Calculated properties

## monoclinic Mg₂W₃O₈ [Cm]
DFT-r2SCAN results
net moment m per formula unit: 0.00 μB

## monoclinic NaDyMgSe₃ [P2₁/c]
DFT-r2SCAN results
remark: 4f moments left out
net moment m per formula unit: 0.00 μB

## KYbW2O8 [C2/c]
BEEF-vdW results
net moment m per formula unit: 1.00 μB

## tetragonal Al₄Sb₃As [I4̄2m]
r2SCAN+rVV10 results
net moment m per formula unit: 0.00 μB

## ZnRe2O8 [P-3m1]
vdW-DF3-opt2 results
net moment m per formula unit: 0.00 μB

## DyAgSe2 [I41md]
r2SCANh results
remark: 4f moments left out
net moment m per formula unit: 0.00 μB

## monoclinic Ca₄GdO(BO₃)₃ [Cm]
DFT-PBE results
remark: in its own antiferromagnetic order
net moment m per formula unit: 0.00 μB

## tetragonal CeNi₂Si₃ [I4/mmm]
DFT-PBEsol results
net moment m per formula unit: 0.00 μB

## ThSnSb3 [P4/nmm]
r2SCAN+rVV10 results
net moment m per formula unit: 0.00 μB

## monoclinic BiMnSe₃ [P2₁/m]
r2SCAN+rVV10 results
net moment m per formula unit: 4.0 μB

## tetragonal Ca₂GeN₂ [P4₂/mbc]
DFT-r2SCAN results
net moment m per formula unit: 0.00 μB

## orthorhombic PdNi [Imma]
DFT-PBE results
remark: another spin order may be lower
net moment m per formula unit: 1.08 μB

## hexagonal Zr₃In [P6₃/mmc]
DFT-r2SCAN results
net moment m per formula unit: 0.00 μB

## monoclinic CuV₂(P₂O₇)₂ [P2₁/c]
r2SCAN+U results
net moment m per formula unit: 3.00 μB

## monoclinic SnMo₂Se₅ [P2₁/m]
r2SCAN+rVV10 results
net moment m per formula unit: 0.00 μB

## rhombohedral PbTi₂ZrO₆ [R32]
DFT-PBEsol results
remark: another spin order may be lower
net moment m per formula unit: 1.77 μB